Crystal & Symmetry & Functional & Result \\
\hline
BiTcO4F & C2/m & DFT (r2SCAN) & electric field gradient (EFG) Vzz at bismuth nuclei 4.73 ×10²¹ V/m²; asymmetry parameter of the electric field gradient at Bi 0.74; absolute value of eQV_zz/h at the bismuth nucleus 48.3 MHz; highest ν_NQR(Bi) 7.68 MHz; electric field gradient (EFG) Vzz at technetium nuclei -13.1 ×10²¹ V/m²; asymmetry parameter of the electric field gradient at Tc 0.54 \\
CeRbCsBr₆ & No. 163 & r2SCAN+rVV10 & electric field gradient (EFG) Vzz at cesium nuclei 4.64 ×10²¹ V/m²; asymmetry parameter of the electric field gradient at Cs 0.00; absolute value of eQV_zz/h at the cesium nucleus 0.385 MHz; highest ν_NQR(Cs) 0.082 MHz; electric field gradient (EFG) Vzz at rubidium nuclei 1.85 ×10²¹ V/m²; asymmetry parameter of the electric field gradient at Rb 0.00 \\
Sc2IrAuC & P4/mmm & DFT (r2SCAN) & electric field gradient (EFG) Vzz at scandium nuclei -6.56 ×10²¹ V/m²; asymmetry parameter of the electric field gradient at Sc 0.41; absolute value of eQV_zz/h at the scandium nucleus 34.9 MHz; highest ν_NQR(Sc) 7.34 MHz; electric field gradient (EFG) Vzz at carbon nuclei -2.76 ×10²¹ V/m²; asymmetry parameter of the electric field gradient at C 0.00 \\
Ag₅Y₄La & No. 123 & DFT (r2SCAN) & electric field gradient (EFG) Vzz at lanthanum nuclei -8.27 ×10²¹ V/m²; asymmetry parameter of the electric field gradient at La 0.00; absolute value of eQV_zz/h at the lanthanum nucleus 41.2 MHz; highest ν_NQR(La) 8.83 MHz \\